First-principles data

With r²SCAN+U, we obtain for Mg₂MnF₆ [P3̄1m] a S_vib at 50 K of 8.1 J/(mol K), a S_vib at 100 K of 38.7 J/(mol K), a S_vib at 200 K of 117.9 J/(mol K), a S_vib at 298 K of 185.4 J/(mol K), a S_vib at 600 K of 326.7 J/(mol K) and a S_vib at 1000 K of 438.3 J/(mol K).
Calculations on LuAu2 [I4/mmm] with r2SCAN yield a S_vib at 50 K of 26.7 J/(mol K), a S_vib at 100 K of 65.4 J/(mol K), a S_vib at 200 K of 113.1 J/(mol K), a S_vib at 298 K of 142.2 J/(mol K), a S_vib at 600 K of 194.1 J/(mol K) and a S_vib at 1000 K of 232.2 J/(mol K).
Calculations on LaCuGa₃ [I4mm] with r2SCAN yield a S_vib at 50 K of 20.5 J/(mol K), a S_vib at 100 K of 68.0 J/(mol K), a S_vib at 200 K of 139.5 J/(mol K), a S_vib at 298 K of 186.5 J/(mol K), a S_vib at 600 K of 271.5 J/(mol K) and a S_vib at 1000 K of 335.0 J/(mol K).
Calculations on Pb3O(OH)2I2 [C2/m] with r2SCAN yield a S_vib at 50 K of 86 J/(mol K), a S_vib at 100 K of 168 J/(mol K), a S_vib at 200 K of 282 J/(mol K), a S_vib at 298 K of 360 J/(mol K), a S_vib at 600 K of 512 J/(mol K) and a S_vib at 1000 K of 629 J/(mol K).
With r²SCAN+rVV10, we obtain for ordered PtSe₁.₅S₀.₅ [P3̄m1] a S_vib at 50 K of 9.9 J/(mol K), a S_vib at 100 K of 30.6 J/(mol K), a S_vib at 200 K of 68.1 J/(mol K), a S_vib at 298 K of 94.8 J/(mol K), a S_vib at 600 K of 144.9 J/(mol K) and a S_vib at 1000 K of 182.7 J/(mol K).
With r2SCAN, we obtain for μ-Nb6Co7 [R-3m] a S_vib at 50 K of 25 J/(mol K), a S_vib at 100 K of 113 J/(mol K), a S_vib at 200 K of 278 J/(mol K), a S_vib at 298 K of 395 J/(mol K), a S_vib at 600 K of 614 J/(mol K) and a S_vib at 1000 K of 777 J/(mol K).
Calculations on Ag2PdRuF8 [P-1] with r2SCAN yield a S_vib at 50 K of 59 J/(mol K), a S_vib at 100 K of 139 J/(mol K), a S_vib at 200 K of 270 J/(mol K), a S_vib at 298 K of 367 J/(mol K), a S_vib at 600 K of 559 J/(mol K) and a S_vib at 1000 K of 708 J/(mol K).
Experimentally, NaBH4 (Fm-3m) has a standard entropy of 101 J/(mol K) (298 K). Calculations on beta-NaBH₄ [P4₂/nmc] with r2SCAN yield a S_vib at 50 K of 6.0 J/(mol K), a S_vib at 100 K of 23.4 J/(mol K), a S_vib at 200 K of 57.0 J/(mol K), a S_vib at 298 K of 83.4 J/(mol K), a S_vib at 600 K of 141.6 J/(mol K) and a S_vib at 1000 K of 197.4 J/(mol K).
With r2SCAN, we obtain for LaCuIn [P6̄2m] a S_vib at 50 K of 20.4 J/(mol K), a S_vib at 100 K of 56.4 J/(mol K), a S_vib at 200 K of 103.2 J/(mol K), a S_vib at 298 K of 132.0 J/(mol K), a S_vib at 600 K of 183.6 J/(mol K) and a S_vib at 1000 K of 221.7 J/(mol K).
With r2SCAN, we obtain for CoAlCr₄S₈ [F4̄3m] a S_vib at 50 K of 15 J/(mol K), a S_vib at 100 K of 73 J/(mol K), a S_vib at 200 K of 211 J/(mol K), a S_vib at 298 K of 325 J/(mol K), a S_vib at 600 K of 552 J/(mol K) and a S_vib at 1000 K of 725 J/(mol K).
With r2SCAN, we obtain for Pt2Sc2O7 [Fd-3m] a S_vib at 50 K of 7 J/(mol K), a S_vib at 100 K of 36 J/(mol K), a S_vib at 200 K of 111 J/(mol K), a S_vib at 298 K of 182 J/(mol K), a S_vib at 600 K of 341 J/(mol K) and a S_vib at 1000 K of 473 J/(mol K).
With r2SCAN, we obtain for ScPdGa [Pnma] a S_vib at 50 K of 12.6 J/(mol K), a S_vib at 100 K of 38.4 J/(mol K), a S_vib at 200 K of 80.1 J/(mol K), a S_vib at 298 K of 107.7 J/(mol K), a S_vib at 600 K of 158.7 J/(mol K) and a S_vib at 1000 K of 196.5 J/(mol K).
Calculations on Zn₂GeTe₄ [I4̄2m] with r²SCAN+rVV10 yield a S_vib at 50 K of 51.8 J/(mol K), a S_vib at 100 K of 124.6 J/(mol K), a S_vib at 200 K of 226.8 J/(mol K), a S_vib at 298 K of 292.6 J/(mol K), a S_vib at 600 K of 411.6 J/(mol K) and a S_vib at 1000 K of 500.5 J/(mol K).
Calculations on BiZnO₂F [P4mm] with r²SCAN+rVV10 yield a S_vib at 50 K of 14.5 J/(mol K), a S_vib at 100 K of 42.5 J/(mol K), a S_vib at 200 K of 92.5 J/(mol K), a S_vib at 298 K of 131.5 J/(mol K), a S_vib at 600 K of 210.5 J/(mol K) and a S_vib at 1000 K of 272.5 J/(mol K).
With r²SCAN+U, we obtain for MnAlO(PO₄) [P2₁/c] a S_vib at 50 K of 8.0 J/(mol K), a S_vib at 100 K of 31.2 J/(mol K), a S_vib at 200 K of 84.0 J/(mol K), a S_vib at 298 K of 129.6 J/(mol K), a S_vib at 600 K of 236.8 J/(mol K) and a S_vib at 1000 K of 329.6 J/(mol K).
In the lab, Li2SeO4·H2O (P21) shows a standard entropy of 181.76 J/(mol K) for Li2SeO4(H2O) (298.15 K, derived from Gibbs energy and enthalpy). With r2SCAN, we obtain for Li₂SeO₄·H₂O [P2₁] a S_vib at 50 K of 16 J/(mol K), a S_vib at 100 K of 48 J/(mol K), a S_vib at 200 K of 112 J/(mol K), a S_vib at 298 K of 168 J/(mol K), a S_vib at 600 K of 297 J/(mol K) and a S_vib at 1000 K of 406 J/(mol K).